r²SCAN gives CZTS (space group Pmn21) a conventional cell volume (Z = 2) of 317.1 Å³.
r²SCAN gives BaRhIrSn2 (space group P4/nmm) a volume of the conventional unit cell of 233.2 Å³, a number of atoms in the cell of 10 and a volume per atom of 23.32 Å³.
r²SCAN gives Mg4Ag3Ga (space group P4/mmm) a unit cell volume (8 atoms) of 145.1 Å³ and a volume per atom of 18.14 Å³.
PBE+D3(BJ) gives NbW3Se8 (space group Pmm2) a cell volume (12 atoms) of 241.3 Å³.
PET-OMat-S (machine-learned potential) gives TaRuIrCu (space group Pmmm) a volume of the unit cell (4 atoms) of 57.88 Å³ and a volume per atom of 14.47 Å³.
AM05 predicts that PtAgCuIn (space group Pmmm) has a unit cell volume (Z = 1) of 62.74 Å³ and a volume per atom of 15.69 Å³.
SevenNet-l3i5 (machine-learned potential) predicts that In6P3As2Sb (space group P-4m2) has a volume of the conventional unit cell (12 atoms) of 349.6 Å³.
r2SCAN+U gives LiCoVO4 (space group Imma) a unit-cell volume of 281.4 Å³ and a number of atoms in the cell of 28.
HSE06 gives Ni2AuIn (space group P4/mmm) a unit-cell volume of 57.52 Å³ and a number of atoms in the cell of 4.
r2SCAN+rVV10 predicts that TiVSe4 (space group P2/m) has a unit cell volume (6 atoms) of 127.0 Å³.
HSE06 gives Sr2Ca2Cd2As2SbP (space group Cm) a unit cell volume of 555.8 Å³, a number of formula units Z of 2 and a volume per atom of 27.79 Å³.
PBEsol predicts that ScPd2 (space group Fd-3m) (remark: doubtful: two programs disagree under PBEsol) has a volume of the conventional unit cell of 403.3 Å³ and a number of atoms in the cell of 24.
r2SCAN+rVV10 predicts that ScSnSbS5 (space group Pnma) has a cell volume of 776.6 Å³, a number of formula units Z of 4 and a volume per atom of 24.27 Å³.
HSE06 predicts that CsHHfF6 (space group P1) has a unit cell volume of 183.7 Å³ and a number of formula units Z of 1.
r2SCAN+rVV10 gives CaBe2Ge2-type YIr2Si2 a volume of the conventional unit cell of 164.7 Å³ and a number of atoms in the cell of 10.
BLYP gives In5P4Sb (space group Imm2) a unit cell volume of 599.3 Å³, a number of formula units Z of 2 and a volume per atom of 29.97 Å³.
PBE+U predicts that MgCrBO4 (space group Ccc2) has a conventional cell volume of 619.4 Å³, a number of formula units Z of 8 and a volume per atom of 11.06 Å³.
PBEsol gives calcium titanate (space group Amm2) a unit cell volume (10 atoms) of 115.2 Å³ and a volume per atom of 11.52 Å³.
SCAN predicts that zincblende copper iodide has a conventional cell volume of 216.1 Å³ and a number of formula units Z of 4.
MACE-MPA-0 (machine-learned potential) predicts that SnSiO4 (space group P21) has a cell volume V of 225.0 Å³ and a number of formula units Z of 2.
PBEsol predicts that Ag2InSn (space group P3m1) has a unit-cell volume of 167.0 Å³ and a number of atoms in the cell of 8.
PBEsol+D3(BJ) predicts that Al4P2AsSb (space group Amm2) has a volume of the conventional unit cell of 359.9 Å³, a number of atoms in the cell of 16 and a volume per atom of 22.49 Å³.
r2SCAN+rVV10 gives CaGeSe2 (space group P21/c) a conventional cell volume (Z = 4) of 405.9 Å³.
r²SCAN predicts that AgTlSnClF5 (space group P1) has a cell volume of 181.1 Å³ and a number of formula units Z of 1.
r²SCAN gives magnesium antimonate (space group C2/m) a unit cell volume (18 atoms) of 221.9 Å³.
HSE12s gives TiPdCuGa (space group F-43m) a unit cell volume (16 atoms) of 227.4 Å³.
MACE-MPA-0 (machine-learned potential) gives FeRuRhGe (space group F-43m) a conventional cell volume (Z = 4) of 220.0 Å³ and a volume per atom of 13.75 Å³.
MACE-MPA-0 (machine-learned potential) predicts that Sr2RuZrO6 (space group I4/m) has a unit cell volume (20 atoms) of 269.6 Å³.
r²SCAN predicts that RbLuMo2O8 (space group P-3m1) has a unit cell volume (Z = 1) of 232.6 Å³.
PET-OMat-S+D3(BJ) (machine-learned potential) predicts that RbKLa2S4 (space group C2/m) has a unit cell volume (16 atoms) of 465.9 Å³ and a volume per atom of 29.12 Å³.
r²SCAN gives Zr4Pt4SiGe3 (space group Pm) a unit cell volume of 203.3 Å³ and a number of formula units Z of 1.
MACE-MPA-0+D3(BJ) (machine-learned potential) predicts that Ag2HgSnSe3Te (space group Cm) has a conventional cell volume (Z = 2) of 465.7 Å³.